DFT results

With revPBE+D3(BJ), we obtain for L11 silver antimony ditelluride a unit cell volume (hexagonal axes) of 322.5 Å³, a number of atoms in the cell of 12 and a volume per atom of 26.87 Å³.

Calculations on t-elemental selenium with r2SCAN+D3(BJ) yield a conventional cell volume (3 atoms) of 81.01 Å³ and a volume per atom of 27.00 Å³.

Calculations on Nb<sub>2</sub>N<sub>3</sub> (Pnma, #62) with r2SCAN yield a volume of the conventional unit cell (20 atoms) of 199.8 Å³.

With r2SCAN, we obtain for CuInSiS<sub>4</sub> (I-4, #82) a volume of the conventional unit cell of 305.1 Å³ and a number of atoms in the cell of 14.

With r2SCAN+rVV10, we obtain for Ba3Ca5Te8 (R-3m) a volume of the conventional unit cell (hexagonal axes) of 1731 Å³ and a number of formula units Z of 3.

Calculations on PrCoSb<sub>2</sub> (P4/nmm, #129) with r2SCAN yield a unit cell volume of 192.6 Å³ and a number of atoms in the cell of 8.

With r2SCAN, we obtain for Zr9Ga2C6 (P-31m) a cell volume V of 273.7 Å³, a number of atoms in the cell of 17 and a volume per atom of 16.10 Å³.

Calculations on manganese metal (Mn) (I-43m, #217) with r2SCAN yield a volume of the unit cell (58 atoms) of 829.4 Å³ and a volume per atom of 14.30 Å³.

With HSE06, we obtain for CdHg<sub>4</sub>S<sub>5</sub> (I-4, #82) a conventional cell volume of 519.9 Å³ and a number of formula units Z of 2.

Calculations on KAuCdS<sub>2</sub> (P2/c, #13) with r2SCAN yield a conventional cell volume of 261.9 Å³, a number of formula units Z of 2 and a volume per atom of 26.19 Å³.

Calculations on sodium tetrathioarsenate (Na<sub>3</sub>AsS<sub>4</sub>) (I-43m, #217) with r2SCAN yield a volume of the conventional unit cell (16 atoms) of 346.7 Å³.

With rVV10, we obtain for ScGe<sub>2</sub>GaTe<sub>5</sub> (P3m1, #156) a unit cell volume (Z = 1) of 265.4 Å³.

With MACE-MPA-0 (machine-learned potential), we obtain for K3VO8 (I-42m) a unit cell volume (24 atoms) of 371.0 Å³.

With r2SCAN+rVV10, we obtain for C<sub>4</sub>H<sub>12</sub>N<sub>6</sub>NiS<sub>2</sub> (P2<sub>1</sub>/c, #14) a unit-cell volume of 457.0 Å³, a number of atoms in the cell of 50 and a volume per atom of 9.140 Å³.

Calculations on BaCrSi<sub>3</sub>O<sub>9</sub> (P-6c2, #188) with PBE+U yield a cell volume V of 378.3 Å³ and a number of formula units Z of 2.

With PBE+U, we obtain for ScNi<sub>2</sub>O<sub>4</sub> (P-1, #2) a cell volume V of 139.0 Å³, a number of formula units Z of 2 and a volume per atom of 9.930 Å³.

With SevenNet-l3i5 (machine-learned potential), we obtain for BaPdInZn2 (I4mm) a volume of the unit cell of 249.7 Å³ and a number of formula units Z of 2.

Calculations on Mg3ZnS4 (P-43m) with r2SCAN yield a unit cell volume of 175.0 Å³, a number of atoms in the cell of 8 and a volume per atom of 21.88 Å³.

Calculations on CrOF (Pmmn, #59) with r2SCAN yield a unit cell volume of 66.54 Å³ and a number of atoms in the cell of 6.

Calculations on CsPbI3 (P4/mbm) with PBE yield a cell volume (Z = 2) of 508.6 Å³.

With HSE06, we obtain for VCu<sub>3</sub> (Fm-3m, #225) a volume of the conventional unit cell (Z = 4) of 194.1 Å³.

Calculations on YTaN2 (P63/mmc) with MACE-MPA-0 (machine-learned potential) yield a volume of the unit cell (8 atoms) of 95.96 Å³.

Calculations on Al<sub>2</sub>TeSe (P3m1, #156) with MACE-MPA-0+D3(BJ) (machine-learned potential) yield a unit cell volume of 219.7 Å³ and a number of atoms in the cell of 8.

Calculations on Cs<sub>3</sub>Mn<sub>5</sub>O<sub>12</sub> (P1, #1) with r2SCAN+U yield a cell volume (20 atoms) of 370.8 Å³.

Calculations on SrSnF<sub>6</sub> (Fm-3m, #225) with PBEsol+D3(BJ) yield a volume of the conventional unit cell (Z = 4) of 673.5 Å³.

Calculations on CsCl-type LuPd (Pm-3m) with BLYP yield a volume of the unit cell (Z = 1) of 42.28 Å³.

With r2SCAN+D3(BJ), we obtain for Sr<sub>2</sub>Cu<sub>3</sub>O<sub>5</sub> (Cmmm, #65) a volume of the conventional unit cell (Z = 2) of 258.9 Å³ and a volume per atom of 12.95 Å³.

Calculations on BaBeSiO<sub>4</sub> (Cm, #8) with r2SCAN yield a unit cell volume of 191.2 Å³ and a number of atoms in the cell of 14.

Calculations on SiTe2 (I-42d) with PET-MAD-S 1.6 (machine-learned potential) yield a conventional cell volume (12 atoms) of 407.7 Å³ and a volume per atom of 33.98 Å³.

Calculations on Hg<sub>2</sub>ZnS<sub>3</sub> (P-3m1, #164) with r2SCAN yield a conventional cell volume (6 atoms) of 116.4 Å³.

With r2SCAN+rVV10, we obtain for Nb<sub>3</sub>SeBr<sub>7</sub> (P3m1, #156) a unit cell volume of 283.7 Å³ and a number of atoms in the cell of 11.

Calculations on strontium digallide (SrGa<sub>2</sub>) (P6/mmm, #191) with MACE-MPA-0 (machine-learned potential) yield a volume of the conventional unit cell (3 atoms) of 78.27 Å³.